DFT results

At the r2SCAN-L level, Pt2Mo-type MoNi2 shows a density of states within about 0.2 eV of the Fermi level of 0.728 states/eV per atom and a mean Fermi velocity of 3.785 10⁵ m/s.